Simulation summary

DFT (LDA) gives Ge(Mg) in CaTi2O4-type MgAl₂O₄ (1 in 6) (remark: doubtful: it includes the strain energy of another functional's geometry) a substitution energy of 5.21 eV.
DFT-r2SCAN gives HfCuGe (P63/mmc) a reflectance at 450 nm of 47 %, a reflectance at 550 nm of 51 %, a reflectance at 633 nm of 57 % and a reflectance at 650 nm of 58 %.
SevenNet-0 (machine-learned potential) predicts that BeCdZn2S4 (R3m) has a Voigt–Reuss–Hill shear modulus of 25.46 GPa, a Hill Young's modulus EH of 67.88 GPa, a second-order elastic constant C11 of 101.9 GPa, a second-order elastic constant C12 of 51.03 GPa, a second-order elastic constant C13 of 44.33 GPa and a second-order elastic constant C33 of 129.2 GPa.
r²SCAN+rVV10 with HSE06 band edges predicts that F on Se's site in Li2SnSe3 (Cc) (site 4a at 0.29 0.42 0.9) has a charge-state transition level (0/−) referenced to the VBM of 1.29 eV and a charge-state transition level (0/−) under the CBM of 0.91 eV.
DFT-PBEsol predicts that HfZrV₂Ge₂ (I4mm, #107) has a lowest zone-center optical phonon frequency (negative if imaginary) of 115.0 cm-1.
DFT-r2SCAN gives NH₄Li₂Be₂F₇ (Pnma, #62) a NN N–H separation of 1.02 Å, a NN Be–F separation of 1.53 Å and a NN Li–F separation of 1.82 Å.
DD-r²SCANH predicts that Ba₄AsCl₅ (Immm, #71) (on the lattice of Ba4AsBr5) has a theoretical electronic band gap of 3.37 eV.
r²SCAN+rVV10 gives K3NaTl4Br8 (R-3m) a main component Vzz of the EFG tensor at K of 0.33 ×10²¹ V/m², an asymmetry parameter η of the K EFG tensor of 0.86, a modulus of the potassium nuclear quadrupole coupling e²Qq/h of 0.486 MHz, a highest nuclear quadrupole resonance frequency of potassium of 0.271 MHz, a main component Vzz of the EFG tensor at Na of -0.01 ×10²¹ V/m² and an asymmetry parameter η of the Na EFG tensor of 0.00.
MACE-MPA-0 (machine-learned potential) predicts that InBiTe₂ (R3m, #160) has a Voigt–Reuss–Hill shear modulus of 12.12 GPa, a Hill Young's modulus EH of 31.42 GPa, a second-order elastic constant C11 of 41.76 GPa, a second-order elastic constant C12 of 16.78 GPa, a second-order elastic constant C13 of 17.29 GPa and a second-order elastic constant C33 of 45.37 GPa.
DFT-r2SCAN gives Zr₃Pt₃In₂Al (Amm2, #38) a theoretical electronic band gap of 0.00 eV.
r²SCAN+rVV10 predicts that melt-quenched amorphous SiC:H (9 at.% Si, 54 at.% C and 37 at.% H, density 2.378 g/cm³) (remark: a learned potential made the glass; the glass is under strong stress; this method failed its lab check; its conductivities tend to be low) has a vibrational thermal conductivity at 100 K in the Allen–Feldman model of 0.389 W m⁻¹ K⁻¹, a vibrational thermal conductivity at 150 K in the Allen–Feldman model of 0.632 W m⁻¹ K⁻¹, a vibrational thermal conductivity at 200 K in the Allen–Feldman model of 0.830 W m⁻¹ K⁻¹, a vibrational thermal conductivity at 250 K in the Allen–Feldman model of 0.988 W m⁻¹ K⁻¹, a vibrational thermal conductivity at 400 K in the Allen–Feldman model of 1.29 W m⁻¹ K⁻¹ and a vibrational thermal conductivity at 500 K in the Allen–Feldman model of 1.41 W m⁻¹ K⁻¹.
M11 gives Al2CS (P-4m2) (at 1.5 GPa) a theoretical Eg^dir of 7.183 eV.
AM05 predicts that LiMgPtPb (F4̄3m, #216) has an electronic DOS in a window of about ±0.2 eV centered on the Fermi energy of 0.264 states/eV per atom and a mean carrier speed at the Fermi energy of 9.666 10⁵ m/s.
DFT-r2SCAN predicts that Ta₂Mn₄Al₃C₃ (C2/c, #15) has a Mn-site μ_spin magnitude (incl. SOC) of 2.15 Bohr magnetons.
rVV10 predicts that CH₃F₂NOS (P1̄, #2) (at 0.5 GPa) has a lowest zone-center optical phonon frequency (negative if imaginary) of 39.61 cm-1.
DFT-r2SCAN predicts that Hf2FePtBi2 (I-42d) has a magnetic moment of 0.00 μB/atom.
DFT-r2SCAN predicts that IrGa₃ (Imm2, #44) has an interband ε2 at 3 eV of 17 and an interband ε2 at 5 eV of 14.
rev-vdW-DF2 predicts that Fe(Ga) in Nb₂GaC MAX phase (12.5% Fe) has an electronic DOS in a window of about ±0.4 eV centered on the Fermi energy of 0.430 states/eV per atom, a spin polarisation near the Fermi level of -2.99 % and a maximum local spin moment of 2.520 Bohr magnetons.
HSE06 with spin–orbit coupling predicts that n-type carriers in chalcopyrite GaAlN₂ has a (S²σ/τ)_max at room temperature subject to abs(S) ≥ 100 μV/K of 2.1 ×10¹⁰ W/(m K² s) and a (S²σ/τ)_max at T = 600 K subject to abs(S) ≥ 100 μV/K of 7.6 ×10¹⁰ W/(m K² s).
r²SCAN+rVV10 predicts that C₉H₁₄N₄O (P1̄, #2) has a bulk modulus B of 14 GPa.
HSE06 with spin–orbit coupling gives p-type conduction in GeAsTe₃ (P3̄1m, #162) a Seebeck coefficient S at room temperature and doping concentration 1e+18 cm⁻³ of 540 μV K⁻¹, a Seebeck coefficient S at room temperature and doping concentration 1e+19 cm⁻³ of 343 μV K⁻¹, a Seebeck coefficient S at room temperature and doping concentration 1e+20 cm⁻³ of 153 μV K⁻¹ and a Seebeck coefficient S at room temperature and doping concentration 1e+21 cm⁻³ of 30 μV K⁻¹.
r²SCAN with HSE06 band edges predicts that Ti(Al) in BaAl₄O₇ (Pmn2₁, #31) (site 4b at 0.12 0.68 0.48) has a FWHM at room temperature of the luminescence from hole capture by a centre of charge 0 of 0.85 eV.
DFT-r2SCAN gives W₃Ge₅As (C2, #5) an electronic DOS in a window of about ±0.2 eV centered on the Fermi energy of 0.311 states/eV per atom.
DFT-r2SCAN gives Cd₂Os(CN)₆ (P3̄1m, #162) (at 300 K) a wavenumber below which modes carry 50% of the heat in a polycrystal with 100 nm grains of 46 cm-1 and a wavenumber below which modes carry 90% of the heat in a polycrystal with 100 nm grains of 125 cm-1.